Computed values

Q: What does r2SCAN+rVV10 give for Zr₄BN₃ (R3̄m)?
A: The bulk modulus is 236 GPa.

Q: What does PBEsol give for A15 V₃Si?
A: The density of states within about 0.4 eV of the Fermi level is 1.244 states/eV per atom.

Task: estimate the PBEsol result for hcp Al (P63/mmc) (+0.8% uniaxial strain along [0001]).
Answer: lowest optical phonon at the zone centre (negative if imaginary) 142.2 cm⁻¹

Task: estimate the r2SCAN result for TaPd (P4/nmm).
Answer: highest phonon frequency 211 cm-1, mean phonon frequency 138 cm-1, Debye temperature of the mean phonon frequency 265 K, widest phonon gap 0 cm-1, zero point energy 25.6 meV/atom and isochoric specific heat at 298 K 0.167 J/(g K)

Task: estimate the r2SCAN result for CrFeAlB₂ (Amm2).
Answer: permittivity at 633 nm (ε1) 7.6 and permittivity at 633 nm (ε2) 20

Task: estimate the r2SCAN+rVV10 result for a ZrB₁₂(100) (Fm3̄m)/NbP(001) (I4₁md) stack.
Answer: shortest distance across 2.15 Å and contact potential 0.671 eV

Q: What does HSE06 give for La₆Cu₂SiGeSe₁₄ (P3)?
A: The computed band gap is 2.31 eV.

Task: estimate the TASK result for Cu₃AgZn₂Si₂Te₈ (C2) (+1% biaxial strain in the (010) plane).
Answer: median energy of the optical transitions 4.543 eV